{"formula": "TaV₃C", "sg": "Pnma, no. 62", "case": "nitrogen at an interstitial site", "xc": "r²SCAN", "binding energy (BE) of one additional N atom [eV]": 2.56, "change in cell volume induced by one extra nitrogen atom [Å³]": 4.9, "change in total magnetization of the cell upon insertion of one N atom [μ_B]": 0.00}